HSEsol gives Tl2CS3 in C2/c, #15 a unit cell volume of 607.2 Å³, a number of atoms in the cell of 24 and a volume per atom of 25.30 Å³.
r2SCAN gives CuPtSc in I4mm, #107 a unit cell volume of 95.98 Å³, a number of formula units Z of 2 and a volume per atom of 16.00 Å³.
SCAN+rVV10 gives PO2 in Im-3, #204 a unit cell volume (36 atoms) of 500.0 Å³.
PBEsol predicts that Mg2RhAu in P4/mmm has a unit cell volume of 63.06 Å³ and a number of formula units Z of 1.
Stillinger-Weber (force field) gives Cd3HgSe3Te in P3m1, #156 a unit cell volume of 233.0 Å³ and a number of formula units Z of 1.
r2SCAN predicts that ZrCu4Al2 in I4/mmm has a unit cell volume (14 atoms) of 193.9 Å³.
PBEsol gives WTaHf2C4 in C2/m, #12 a unit cell volume (16 atoms) of 180.7 Å³.
PBE gives Ga2Ni2FeLu12 in I4/mmm, #139 a unit cell volume (34 atoms) of 805.1 Å³.
PET-OMat-S (machine-learned potential) predicts that Ge6SiC in P3m1, #156 has a unit cell volume (Z = 1) of 163.3 Å³.
PBE gives FeMn3TmC in P6/mmm, #191 a unit cell volume (Z = 2) of 151.3 Å³.
r2SCAN predicts that GaScN2 in Pmc21, #26 has a unit cell volume of 102.2 Å³ and a number of formula units Z of 2.
r2SCAN predicts that LiIn in Pm-3m has a unit cell volume (2 atoms) of 38.27 Å³ and a volume per atom of 19.13 Å³.